DFT results

Q: What does DFT-PBE give for LiCu3TiS4 (P-43m)?
A: The volume of the unit cell is 167.7 Å³ and the number of formula units Z is 1.

Q: What does DFT (r2SCAN) give for BiSmCaSrO6 (P-1)?
A: The volume of the unit cell is 295.6 Å³ and the number of atoms in the cell is 20.

Q: What does GAM give for YGaInP3 (P63mc)?
A: The volume of the unit cell (12 atoms) is 313.5 Å³.

Task: estimate the DFT (r2SCAN) result for SnSSe (F-43m).
Answer: volume of the unit cell 1224 Å³ and number of atoms in the cell 48

Q: What does DFT (r2SCAN) give for MoNb2Ti (F-43m)?
A: The volume of the unit cell (16 atoms) is 270.5 Å³.

Task: estimate the WC result for SnNiYLi (F-43m).
Answer: volume of the unit cell 272.2 Å³ and number of atoms in the cell 16

Task: estimate the r2SCAN+U result for NiIn3O6 (R-3).
Answer: volume of the unit cell (hexagonal axes, Z = 24) 2856 Å³

Task: estimate the r2SCAN+rVV10 result for MoBSe3 (P-3m1).
Answer: volume of the unit cell 188.4 Å³ and number of atoms in the cell 10

Task: estimate the rev-vdW-DF2 result for InBN2 (P-6m2).
Answer: volume of the unit cell 60.94 Å³ and number of formula units Z 1

Task: estimate the PET-OMat-S (machine-learned potential) result for Co2Fe3 (P-3m1).
Answer: volume of the unit cell (Z = 1) 63.79 Å³

Q: What does DFT (r2SCAN) give for LiAlH4 (lithium aluminum hydride) (P2/c)?
A: The volume of the unit cell is 100.8 Å³, the number of formula units Z is 2 and the volume per atom is 8.400 Å³.

Task: estimate the MACE-MPA-0 (machine-learned potential) result for AlInZn3O6 (R3m).
Answer: volume of the unit cell (hexagonal axes) 394.4 Å³ and number of atoms in the cell 33

Task: estimate the r2SCAN+rVV10 result for PdCrSe3 (P21/m).
Answer: volume of the unit cell 198.0 Å³, number of formula units Z 2 and volume per atom 19.80 Å³

Q: What does DFT (LDA) give for Nb2WS6 (P-6m2)?
A: The volume of the unit cell is 162.2 Å³ and the number of formula units Z is 1.

Q: What does DFT-PBEsol give for K2TlAs (Amm2)?
A: The volume of the unit cell (8 atoms) is 282.8 Å³.

Q: What does DFT-PBE give for SbGa4As5 (Cm)?
A: The volume of the unit cell is 495.1 Å³, the number of formula units Z is 2 and the volume per atom is 24.75 Å³.

Q: What does DFT (r2SCAN) give for Sn6Fe4Sc (I-42m)?
A: The volume of the unit cell is 440.7 Å³, the number of formula units Z is 2 and the volume per atom is 20.03 Å³.

Task: estimate the DFT-PBE result for CuCoTa2 (Amm2).
Answer: volume of the unit cell 118.1 Å³ and number of atoms in the cell 8

Q: What does MS0 give for Sc6Ca2O (Fm-3m)?
A: The volume of the unit cell (Z = 4) is 893.8 Å³.

Q: What does DFT-PBEsol give for Zn2CuSr (R-3m)?
A: The volume of the unit cell (hexagonal axes) is 252.6 Å³ and the number of formula units Z is 3.

Q: What does PET-OMat-S (machine-learned potential) give for SnMnBr6 (R-3)?
A: The volume of the unit cell (hexagonal axes, 24 atoms) is 728.7 Å³.

Q: What does r2SCAN+rVV10 give for Si3S4 (P6222)?
A: The volume of the unit cell (21 atoms) is 771.3 Å³.

Task: estimate the PET-OMat-S (machine-learned potential) result for Al2InGd (P4/mmm).
Answer: volume of the unit cell 86.61 Å³ and number of atoms in the cell 4

Task: estimate the PBEsol+D3(BJ) result for B1 rubidium chloride.
Answer: volume of the unit cell (Z = 4) 264.5 Å³

Task: estimate the rigid-ion Morse (force field) result for Mg4GeSiO8 (P3m1).
Answer: volume of the unit cell 155.3 Å³ and number of formula units Z 1

Task: estimate the DFT (r2SCAN) result for Pd2EuSb (Fm-3m).
Answer: volume of the unit cell 324.6 Å³, number of formula units Z 4 and volume per atom 20.29 Å³

Task: estimate the rigid-ion Morse (force field) result for Sr2GeO4 (strontium orthogermanate) (P21/m).
Answer: volume of the unit cell (14 atoms) 235.0 Å³

Q: What does r2SCAN+U give for Ti3MnO8 (P2)?
A: The volume of the unit cell is 119.8 Å³ and the number of atoms in the cell is 12.

Q: What does SevenNet-l3i5 (machine-learned potential) give for Ta3VC4 (Cmmm)?
A: The volume of the unit cell (16 atoms) is 172.7 Å³.

Q: What does r2SCANh give for olivine-type SnCa2S4?
A: The volume of the unit cell is 751.0 Å³ and the number of atoms in the cell is 28.

Task: estimate the PET-OMat-S (machine-learned potential) result for ordered NiGe0.5Si0.5 (Pmc21).
Answer: volume of the unit cell (8 atoms) 103.1 Å³ and volume per atom 12.89 Å³

Task: estimate the PBE+D3(BJ) result for MgIn2Se4 (magnesium indium selenide) (Fd-3m).
Answer: volume of the unit cell (56 atoms) 1445 Å³ and volume per atom 25.80 Å³